Computed values

We ran SOGGA on In3GaAs3Sb (Pm) and found that its volume is 28 Å^3/atom.